Zr4TiC5 (R-3m) / r²SCAN / unit cell volume (hexagonal axes, 60 atoms) 750.0 Å³